Computed values

Ba$_{2}$TiSnO$_{6}$ (Fm$\bar{3}$m, #225) by AM05 => cell volume V (Z = 4) 538.1 Å³, volume per atom 13.45 Å³
YAu2Si2 (I4/mmm) by vdW-DF3-opt1 => unit cell volume 182.5 Å³, number of atoms in the cell 10, volume per atom 18.25 Å³
RbAgTe (P63/mmc) by SCAN => unit-cell volume (Z = 2) 203.8 Å³
Ir$_{2}$SbAsS$_{2}$ (P2$_{1}$, #4) by PBEsol => unit cell volume (12 atoms) 205.7 Å³, volume per atom 17.14 Å³
defect chalcopyrite CdAl2S4 (I-4) by PET-OMat-S (machine-learned potential) => unit cell volume 326.0 Å³, number of atoms in the cell 14, volume per atom 23.28 Å³
BaH$_{2}$S$_{2}$ (Cmc2$_{1}$, #36) by r²SCAN+rVV10 => unit-cell volume (Z = 4) 444.4 Å³
ZnTe (P63mc) by r²SCAN+D3(BJ)-ATM => cell volume V (20 atoms) 563.5 Å³, volume per atom 28.17 Å³
Rb$_{2}$LiAsF$_{6}$ (Fm$\bar{3}$m, #225) by PBEsol => cell volume V 583.4 Å³, number of formula units Z 4
RuPt$_{2}$Au (R$\bar{3}$m, #166) by r2SCAN => unit-cell volume (hexagonal axes, Z = 3) 184.6 Å³
ScGaN$_{2}$ (P3m1, #156) by MS2 => unit cell volume 52.41 Å³, number of formula units Z 1
BeHgGe$_{2}$As$_{4}$ (I$\bar{4}$, #82) by r2SCAN => volume of the unit cell (Z = 2) 359.0 Å³
In3Ga3AlBN8 (Cm) by GFN1-xTB (tight binding) => volume of the unit cell (Z = 2) 429.4 Å³
C$_{13}$H$_{14}$ClNO$_{7}$S (P$\bar{1}$, #2) by r²SCAN+rVV10 => unit cell volume (74 atoms) 751.8 Å³
GeSi$_{11}$ (P3m1, #156) by r2SCAN => unit-cell volume 244.2 Å³, number of atoms in the cell 12
rock-salt SnTe (Fm$\bar{3}$m, #225) by PBEsol => unit cell volume (8 atoms) 247.6 Å³
BaGaAlSe$_{4}$ (P4/nbm, #125) by SCAN+rVV10 => cell volume V (Z = 2) 401.2 Å³
ordered Zr$_{0.5}$Ti$_{0.5}$N (R$\bar{3}$m, #166) by PET-OMat-S (machine-learned potential) => unit-cell volume (hexagonal axes, 12 atoms) 130.8 Å³
YCrB$_{4}$ (Pbam, #55) by r2SCAN => unit-cell volume (24 atoms) 236.2 Å³
MgTiIr$_{2}$ (Fm$\bar{3}$m, #225) by r2SCAN => unit cell volume (Z = 4) 233.3 Å³
LaPdSn$_{2}$ (Cmcm, #63) by r2SCAN => conventional cell volume (Z = 4) 405.9 Å³
CaMgAgY (F$\bar{4}$3m, #216) by PET-OMat-S (machine-learned potential) => unit cell volume 422.2 Å³, number of atoms in the cell 16
Mg2Zn3Se3S2 (Cm) by PBEsol => conventional cell volume (20 atoms) 448.4 Å³
YMg5Rh2 (Immm) by r2SCAN => conventional cell volume (Z = 2) 325.9 Å³, volume per atom 20.37 Å³
Co$_{5}$CuGa$_{4}$ (P4/mmm, #123) by PBEsol => unit cell volume (Z = 1) 113.1 Å³
Rb4PdPtC4 (C2/m) by PET-MAD-S 1.6+D3(BJ) (machine-learned potential) => unit-cell volume 508.8 Å³, number of atoms in the cell 20
SiP$_{3}$OF$_{2}$ (P1, #1) by r²SCAN+rVV10 => unit cell volume (Z = 4) 542.6 Å³
NiCuZn$_{2}$ (Pmmn, #59) by r2SCAN => cell volume (Z = 2) 95.92 Å³
ZnVO$_{3}$ (Pnma, #62) by r2SCAN => unit cell volume 230.0 Å³, number of atoms in the cell 20
B1 LuN by r²SCAN+D3 => unit-cell volume 105.2 Å³, number of atoms in the cell 8
ordered CoAgIn1.5Al1.5 (Pm, monoclinic) by PET-OMat-S (machine-learned potential) => unit cell volume (10 atoms) 182.1 Å³
C$_{9}$H$_{11}$IO$_{3}$ (P$\bar{1}$, #2) by r²SCAN+rVV10 => cell volume 471.8 Å³, number of formula units Z 2, volume per atom 9.830 Å³
CsNa$_{2}$Sb (R$\bar{3}$m, #166) by PBEsol => unit cell volume (hexagonal axes, 12 atoms) 447.5 Å³